- Cd3SrO4 (Pm-3m, cubic), element: Sr: harmonic phonons in HSE06 (with r2SCAN's Born charges) lowest HSE06 optical phonon frequency at Γ (negative if imaginary) 97 1/cm, highest Γ-point phonon frequency without LO-TO splitting (HSE06) 444 1/cm, HSE06-calculated lowest vibrational frequency among modes that double the unit cell (negative for an unstable mode) -46 1/cm, largest imaginary phonon frequency (HSE06, given as negative, 0 if none) -46 1/cm, highest HSE06 phonon frequency 552 1/cm